DFT results

[hybrid DFT (HSE06)] NbBaO2N in Pmc21, No. 26: net magnetic moment = 0.00 μB/formula unit
[WC] cesium hexafluoroosmate(V) in R-3m, No. 166 (remark: other calculations of this phase find no net moment): total magnetic moment = 3.00 μB/formula unit
[BLYP] GaZn5Mn2 in Pbam, No. 55 (remark: other calculations of this phase find no net moment): magnetic moment per formula unit = 5.26 μB
[r2SCAN+U] NbMnSr2O6 in C2/c, No. 15: magnetic moment = 0.00 μB per formula unit
[r2SCAN+rVV10] Sn2PaBr8 in C2/m, No. 12: magnetic moment = 1.00 μB/formula unit
[DFT (r2SCAN)] Pt3Ge5 in Pmn21, No. 31: net moment = 0.00 μB/formula unit
[HISS] LiNi8 in I4/mmm, No. 139: net moment = 6.78 μB/formula unit
[DFT (r2SCAN)] Mn2FePtNi4 in Pmm2 (remark: another spin order may be lower): total spin moment = 13.15 μB/formula unit
[DFT (r2SCAN)] Er3TlS in Pnma (remark: 4f moments left out; the magnetic order is undecided): magnetic moment = 0.8 μB per formula unit
[hybrid DFT (HSE06)] ZnMgCa2As2Cl2 in P21/m, No. 11: total magnetic moment per formula unit = 0.00 μB
[r2SCAN+rVV10] TlNa3I4 in Pm-3m, No. 221: net magnetic moment = 0.00 μB per formula unit
[DFT (r2SCAN)] Sn32GeS7F48 in R3, No. 146: net magnetic moment per f.u. = 0.00 μ_B
[HSEsol] AuTlBr3 in I4/mmm, No. 139: net magnetic moment per f.u. = 0.00 μ_B
[r2SCAN+rVV10] SnRu2Sc4Sr in Cmcm, No. 63: magnetic moment = 0.00 μB/formula unit
[DFT (PBE)] Heusler Co2MnSi in Fm-3m, No. 225: total magnetic moment = 5.0 μB/formula unit
[DFT (PBE)] Ni3Co3Fe2 in P4mm, No. 99 (remark: another spin order may be lower): total magnetic moment = 11.79 μB per formula unit
[DFT (PBEsol)] TaSb in P-6m2: magnetic moment = 0.00 μB/formula unit
[DFT (PBE)] half-Heusler PdTiSb: net magnetic moment per f.u. = 0.82 μ_B
[hybrid DFT (HSE06)] HfAgF7 in P21, No. 4: total spin moment per formula unit = 0.00 μB
[DFT (PBE)] DySbTe in P4/nmm, No. 129 (remark: 4f moments left out): magnetic moment = 0.00 μB per formula unit
[DFT (r2SCAN)] lead zirconate in Ima2, No. 46: total spin moment = 0.00 μB/formula unit
[r2SCAN+rVV10] RhKAsF in P4/mmm, No. 123: magnetic moment = 0.00 μB per formula unit
[DFT (r2SCAN)] VCoBe2 in I4/mmm: magnetic moment = 0.00 μB per formula unit
[PBEsol+SOC] Cu2Cr2SbS6 in C2/m, No. 12 (remark: another spin order may be lower): magnetic moment = 5.00 μB/formula unit
[r2SCAN+U] MnInO4B in Pnma, No. 62: magnetic moment = 0.00 μB/formula unit
[hybrid DFT (HSE06)] TiHf7O16 in P-1, No. 2: total spin moment per formula unit = 0.00 μB
[r2SCAN+rVV10] Ba2PI in R-3m, No. 166: magnetic moment = 0.00 μB/formula unit
[DFT (r2SCAN)] IrAc4CSeI in C2/m, No. 12 (remark: the magnetic order is undecided): magnetic moment per formula unit = 0.3 μB
[DFT (r2SCAN)] Fe4LuSi2 in Pnnm, No. 58: net moment per formula unit = 0.00 μB
[r2SCAN+rVV10] NbLiSi2P4 in P63/mmc, No. 194: magnetic moment = 0.00 μB per formula unit
[WC] Ni2Pt3Fe in P2/m, No. 10 (remark: another spin order may be lower): net magnetic moment = 5.16 μB/formula unit
[DFT (r2SCAN)] RuMn4Nb in F-43m, No. 216: magnetic moment per formula unit = 0.00 μB